DFT results

r2SCAN run on Bi2Si2O7 (space group C2/m, No. 12), small electron polaron finished: level below conduction band = 2.34 eV, distortion energy = 1.84 eV